Calculated properties

With PBEsol+D3, we obtain for In4P2BiSb (P-4m2) a shear modulus (VRH average) of 20.33 GPa, a polycrystalline Young's modulus (Hill) of 54.17 GPa, an elastic stiffness c11 of 85.19 GPa, an elastic stiffness c12 of 32.61 GPa, an elastic stiffness c13 of 43.46 GPa and an elastic stiffness c33 of 74.34 GPa.
With MACE-MPA-0 (machine-learned potential), we obtain for monoclinic AgZnGaSe3 (Cm, monoclinic) a shear modulus (VRH average) of 17.98 GPa, a polycrystalline Young's modulus (Hill) of 48.12 GPa, a Poisson's ratio (Voigt–Reuss–Hill average) of 0.338, a longitudinal acoustic velocity (polycrystalline average) of 3.732 km s⁻¹, an aggregate shear-wave velocity VS of 1.845 km s⁻¹ and a Debye temperature derived from elastic moduli of 210.5 K.
With MACE-MPA-0 (machine-learned potential), we obtain for orthorhombic Y3Lu3Al2O2 (Fmmm, orthorhombic) a shear modulus (VRH average) of 53.93 GPa, a polycrystalline Young's modulus (Hill) of 132.2 GPa, a highest Gamma-point phonon wavenumber of the calculated cell of 362.1 cm-1, a Poisson's ratio (Voigt–Reuss–Hill average) of 0.226, a longitudinal acoustic velocity (polycrystalline average) of 4.671 km s⁻¹ and an aggregate shear-wave velocity VS of 2.780 km s⁻¹.
With PET-OMat-S (machine-learned potential), we obtain for rhombohedral Ga8PAs6Sb (R3m, rhombohedral) a shear modulus (VRH average) of 36.85 GPa, a polycrystalline Young's modulus (Hill) of 91.19 GPa, an elastic stiffness c11 of 111.9 GPa, an elastic stiffness c12 of 33.07 GPa, an elastic stiffness c13 of 27.32 GPa and an elastic stiffness c33 of 121.8 GPa.